[r²SCAN] Y2CuSi2 (space group C2/m): modulus of rigidity = 67.2 GPa, Young modulus = 164 GPa, Poisson ratio (ν) = 0.22, mass density = 5.10 g/cm3, modulus of hydrostatic compression = 97.2 GPa, A_U = 0.19
[r²SCAN+rVV10] CaPt4Bi12 (space group Im-3): modulus of rigidity = 17.9 GPa, Young modulus = 49.9 GPa, Poisson ratio (ν) = 0.39, mass density = 11.3 g/cm3, modulus of hydrostatic compression = 76.3 GPa, A_U = 1.1
[r²SCAN] IrY3 (space group Pnma): modulus of rigidity = 20.4 GPa, Young modulus = 55.2 GPa, Poisson ratio (ν) = 0.35, mass density = 7.01 g/cm3, modulus of hydrostatic compression = 61.2 GPa, A_U = 1.7
[r²SCAN+rVV10] C13H17BCl2N2 (space group Cc): modulus of rigidity = 4.2 GPa, Young modulus = 11.1 GPa, Poisson ratio (ν) = 0.33, mass density = 1.39 g/cm3, modulus of hydrostatic compression = 10.4 GPa, A_U = 0.67
[r²SCAN+rVV10] Cs4Pr6OsI13 (space group C2/m): modulus of rigidity = 8.1 GPa, Young modulus = 21.2 GPa, Poisson ratio (ν) = 0.30, mass density = 5.02 g/cm3, modulus of hydrostatic compression = 17.7 GPa, A_U = 0.56
[r²SCAN+U] Ag2CaCoF6 (space group P21/c): modulus of rigidity = 22.6 GPa, Young modulus = 62.1 GPa, Poisson ratio (ν) = 0.37, mass density = 5.17 g/cm3, modulus of hydrostatic compression = 82.6 GPa, A_U = 0.40
[r²SCAN+U] CaHMn3NaO15Si5 (space group P-1): modulus of rigidity = 52.8 GPa, Young modulus = 136 GPa, Poisson ratio (ν) = 0.28, mass density = 3.48 g/cm3, modulus of hydrostatic compression = 104 GPa, A_U = 0.43; vs measured: density 3.465 g/cm³ (marsturite, calculated from X-ray cell)
[r²SCAN] Ga2MgSc3 (space group P-3m1): modulus of rigidity = 39.4 GPa, Young modulus = 100 GPa, Poisson ratio (ν) = 0.27, mass density = 4.20 g/cm3, modulus of hydrostatic compression = 72.4 GPa, A_U = 3.4
[r²SCAN] As3Ca2Pd6 (space group P-62m): modulus of rigidity = 34.9 GPa, Young modulus = 94.5 GPa, Poisson ratio (ν) = 0.35, mass density = 7.70 g/cm3, modulus of hydrostatic compression = 107 GPa, A_U = 0.08
[r²SCAN] V5W2Ir (space group I4/mmm): modulus of rigidity = 113 GPa, Young modulus = 295 GPa, Poisson ratio (ν) = 0.31, mass density = 12.2 g/cm3, modulus of hydrostatic compression = 259 GPa, A_U = 0.31
[r²SCAN] AgCu4Er (space group F-43m): modulus of rigidity = 44.3 GPa, Young modulus = 119 GPa, Poisson ratio (ν) = 0.34, mass density = 10.1 g/cm3, modulus of hydrostatic compression = 124 GPa, A_U = 0.00
[r²SCAN] Al4LaPt5Rh2 (space group I4/mmm): modulus of rigidity = 59 GPa, Young modulus = 160 GPa
[r²SCAN] BaGa2MgSn2 (space group P-3m1): modulus of rigidity = 21.2 GPa, Young modulus = 54.2 GPa, Poisson ratio (ν) = 0.28, mass density = 5.57 g/cm3, modulus of hydrostatic compression = 39.2 GPa, A_U = 2.4
[r²SCAN] CuS2V (space group R3m): modulus of rigidity = 57.5 GPa, Young modulus = 143 GPa, Poisson ratio (ν) = 0.24, mass density = 4.82 g/cm3, modulus of hydrostatic compression = 87.5 GPa, A_U = 0.51
[r²SCAN] ordered Sr0.75Ca0.25Sn3 (space group P4/mmm): modulus of rigidity = 26.8 GPa, Young modulus = 67.4 GPa, Poisson ratio (ν) = 0.26, mass density = 6.41 g/cm3, modulus of hydrostatic compression = 46.3 GPa, A_U = 0.10
[r²SCAN] Ba2Cd6Ge3 (space group P-62m): modulus of rigidity = 31 GPa, Young modulus = 77 GPa
[r²SCAN] Zn(OH)F (zinc hydroxide fluoride) (space group Cmc21): modulus of rigidity = 23 GPa, Young modulus = 64 GPa
[r²SCAN] Al2BeSe4 (space group I-4): modulus of rigidity = 33.3 GPa, Young modulus = 82.2 GPa, Poisson ratio (ν) = 0.23, mass density = 4.01 g/cm3, modulus of hydrostatic compression = 51.3 GPa, A_U = 0.73
[r²SCAN] B4GdOs (space group Pbam): modulus of rigidity = 193 GPa, Young modulus = 457 GPa, Poisson ratio (ν) = 0.18, mass density = 10.5 g/cm3, modulus of hydrostatic compression = 240 GPa, A_U = 0.04
[r²SCAN+rVV10] MgN2Zr (space group I41/amd): modulus of rigidity = 145 GPa, Young modulus = 352 GPa
[r²SCAN] MnPd7Ge2 (space group I4/mmm): modulus of rigidity = 51.3 GPa, Young modulus = 139 GPa, Poisson ratio (ν) = 0.35, mass density = 9.94 g/cm3, modulus of hydrostatic compression = 157 GPa, A_U = 0.26
[r²SCAN] Au3NbZn2 (space group P4/mmm): modulus of rigidity = 37.5 GPa, Young modulus = 104 GPa, Poisson ratio (ν) = 0.39, mass density = 13.9 g/cm3, modulus of hydrostatic compression = 152 GPa, A_U = 2.4
[r²SCAN+rVV10] C2H4CdIN5 (space group P21/c): modulus of rigidity = 7.4 GPa, Young modulus = 19.6 GPa, Poisson ratio (ν) = 0.33, mass density = 3.21 g/cm3, modulus of hydrostatic compression = 18.8 GPa, A_U = 3.2
[r²SCAN] CaIr2V2 (space group I4/mmm): modulus of rigidity = 55.8 GPa, Young modulus = 149 GPa, Poisson ratio (ν) = 0.33, mass density = 9.61 g/cm3, modulus of hydrostatic compression = 147 GPa, A_U = 0.01